Computed values

formula & space group & theory & strongest infrared line [cm-1] & strongest infrared line's intensity [km/mol] & total infrared intensity [km/mol] & highest polar longitudinal frequency [cm-1] \\
\hline
Mg4MnTe4Se & I-4, No. 82 & r²SCAN+rVV10 and HSE06 & 239 & 740 & 2454 & 299 \\
potassium hexafluororhenate(IV) (K2ReF6) & P-3m1, No. 164 & r²SCAN and HSE06 & 530 & 868 & 1725 & 602 \\
Zn3SeS2 & Cc, No. 9 & DFT-r2SCAN & 277 & 328 & 1476 & 337 \\
Zn(N3)2 & P21/c & r²SCAN+rVV10 and r²SCAN & 2212 & 1804 & 3870 & 2275 \\
scandium hafnium oxide Sc2Hf2O7 & C2/m, No. 12 & DFT-r2SCAN & 498 & 2263 & 11548 & 1001 \\
Sr2ScSbO6 & C2/m, No. 12 & DFT-r2SCAN & 284 & 1335 & 9045 & 765 \\
YAg3P2S8 & C2/c, No. 15 & DFT-r2SCAN & 543 & 845 & 3889 & 585 \\
Al2(PO4)(OH)3 & C2/m, No. 12 & DFT-r2SCAN & 3702 & 1131 & 10092 & 3730 \\